Simulation summary

Compound; Space group; System; Functional; Remark; Surface energy σ [J/m²]
K5Ti6Te12; Pm; (120) surface; r2SCAN+rVV10; -; 0.40
CdHg3Se4(230) slab; Pmn2_1; -; r2SCAN+rVV10; -; 0.30
Co5FeGe3(10-11) slab; P6_3/mcm; -; r²SCAN; -; 1.67
fluoborite (Mg3BO3F3); -; (10-11) surface plane; r²SCAN; -; 0.93
ScMnNi2; P4/mmm; (101) surface; r²SCAN; -; 1.72
BeZr4B7(10-11) slab; P-6m2; -; r²SCAN; -; 3.44
YLaBC2(100) slab; I4mm; thickness t = 7.5 Å; WC; doubtful: it includes the strain energy of another functional's geometry; 1.65
LiGdO2; Pnma; (001) surface, 7.9 Å film; GGA-PBEsol; -; 1.80
Au8Ir(110) slab; I4/mmm; thickness t = 6.1 Å; BEEF-vdW; doubtful: it includes the strain energy of another functional's geometry; 0.91
Sn2AgSb3(001) slab; Immm; -; r²SCAN; -; 0.32
SnTe3; P4/mmm; (001) surface; r2SCAN+rVV10; -; 0.32
PdIn; Pm-3m; (221) surface; r²SCAN; -; 1.03
Co12NdB6(21-31) slab; R-3m; -; r²SCAN; -; 2.65
GaAuAg2F6(010) slab; C2/m; thickness t = 8.5 Å; r2SCAN+D3(BJ)-ATM; doubtful: it includes the strain energy of another functional's geometry; 0.37
orthorhombic perovskite sodium tantalate(101) slab; Pnma; -; r²SCAN; -; 1.10
NbP (niobium phosphide); I4_1md; (110) surface plane; r²SCAN; -; 2.30